HSE06 with spin–orbit coupling run on CdTe/Mg₀.₅₆₂₅Zn₀.₄₃₇₅Te, pseudomorphic on CdTe(001) finished: E_c(Mg0.5625Zn0.4375Te) - E_c(CdTe) = 0.699 eV, E_v(CdTe) - E_v(Mg0.5625Zn0.4375Te) = 0.255 eV, theoretical energy gap of CdTe = 1.27 eV, theoretical energy gap of Mg0.5625Zn0.4375Te = 2.22 eV